With r2SCAN, we obtain for Nb2TcOs in No. 225 a net moment of 0.00 μB per atom.